DFT results

AsN (space group C2/m, monoclinic) was studied in rev-vdW-DF2, where its unit cell volume (8 atoms) equals 189.3 Å³.
Within r²SCAN+D3(BJ), CuN2 (space group R-3m, rhombohedral) is found to have a unit cell volume (hexagonal axes, Z = 3) of 79.72 Å³ and a volume per atom of 8.858 Å³.
C6H5N3OS (space group P21, monoclinic) was studied in r²SCAN+D3(BJ), where its unit cell volume (32 atoms) equals 326.2 Å³.
Within DFT (LDA), AsB3O6 (space group C2, monoclinic) is found to have a unit cell volume (20 atoms) of 206.1 Å³.
CuGaSnS4 (space group I-4, tetragonal) was studied in HSE06+D3, where its unit cell volume (14 atoms) equals 293.4 Å³.
Within SevenNet-l3i5+D3(BJ) (machine-learned potential), Zr3S2Se4 (space group R3) is found to have a unit cell volume (hexagonal axes, 27 atoms) of 644.4 Å³ and a volume per atom of 23.87 Å³.
Mg4CoSTe4 (space group I-4, tetragonal) was studied in PET-OMat-S (machine-learned potential), where its unit cell volume (Z = 2) equals 606.2 Å³.
Within DFT (LDA), SiGe (space group P-6m2, hexagonal) is found to have a unit cell volume of 82.97 Å³, a number of formula units Z of 2 and a volume per atom of 20.74 Å³.
LiFeO2 (space group I41/amd) was studied in DFT (PBEsol), where its unit cell volume (16 atoms) equals 130.0 Å³.
Within r²SCAN+rVV10, ordered ZnTe0.5S0.5 (space group Pmc21, orthorhombic) is found to have a unit cell volume of 187.8 Å³ and a number of atoms in the cell of 8.
Within hybrid DFT (HSE06), BaZnOS (space group Cmcm, orthorhombic) is found to have a unit cell volume (Z = 4) of 314.1 Å³.
BaEr2ZnO5 (space group Pnma, orthorhombic) was studied in revPBE, where its unit cell volume (36 atoms) equals 509.4 Å³.